DFT results

| crystal | space group | system | functional | remark | result |
|---|---|---|---|---|---|
| CaC2 | I4/mmm | +2.4% biaxial strain in the (100) plane, other dimensions held | PET-OMAD-S (machine-learned potential) | - | energy relative to the unstrained structure 9.911 meV per atom; direction-averaged in-plane stress σip (positive for tension) 4.001 GPa |
| gallium(II) sulfide (GaS) | - | free-standing 2D crystal, +3% in-plane biaxial strain | rev-vdW-DF2 | doubtful: the cell isn't fully relaxed | energy relative to the unstrained structure 15.11 meV per atom; mean in-plane stress (σxx + σyy)/2 (negative in compression) 2.659 N/m |
| W2Se3S | - | free-standing 2D crystal, +1% uniaxial strain along the shortest lattice vector | PET-OMat-S (machine-learned potential) | - | energy relative to the unstrained structure 1.034 meV per atom; in-plane uniaxial stress (+ tensile, − compressive) 1.057 N/m |
| rock salt titanium carbide | Fm-3m, cubic | -0.5% uniaxial strain parallel to [111] | MEAM (force field) | - | energy relative to the unstrained structure 0.279 meV per atom; σ_uniaxial (tensile > 0) -1.654 GPa |
| β-BaCu2S2 | - | (001) biaxial strain, ε∥ = +3%, ε⊥ = 0 | AM05 | - | energy relative to the unstrained structure 16.28 meV per atom; direction-averaged in-plane stress σip (positive for tension) 4.335 GPa |
| rock salt magnesium sulfide | Fm-3m, cubic | +2% uniaxial strain parallel to [001] | revPBE+D3(BJ) | - | energy relative to the unstrained structure 3.162 meV per atom; σ_uniaxial (tensile > 0) 3.019 GPa |
| hcp Sc | P63/mmc | -4.5% uniaxial strain along [0001], other dimensions held | PET-OMAD-S (machine-learned potential) | - | energy relative to the unstrained structure 13.57 meV per atom; σ_uniaxial (tensile > 0) -4.684 GPa |
| zinc blende ZnSe | F-43m, cubic | uniaxial ε_[111] = +2%, ε⊥ = 0 | GGA-PBEsol | - | energy relative to the unstrained structure 2.530 meV per atom |
| GaAl2P3 | I-4m2, tetragonal | uniaxial ε_[001] = +1.6%, ε⊥ = 0 | PET-OMat-S (machine-learned potential) | - | energy relative to the unstrained structure 2.038 meV per atom; σ_uniaxial (tensile > 0) 1.956 GPa |
| antifluorite rubidium sulfide | Fm-3m, cubic | under biaxial strain of -0.8% in the (001) plane | PBE+D3(BJ) | - | energy relative to the unstrained structure 0.581 meV per atom; direction-averaged in-plane stress σip (positive for tension) -0.275 GPa |
| CoNiSi4 | R-3m, rhombohedral | -0.75% uniaxial strain parallel to [11-20] | optB88-vdW | doubtful: it includes the strain energy of another functional's geometry | energy relative to the unstrained structure 1.484 meV per atom |
| FeGa2S4 | - | sheet, +1.5% biaxial strain in its plane | GGA-PBEsol | doubtful | energy relative to the unstrained structure 2.783 meV per atom |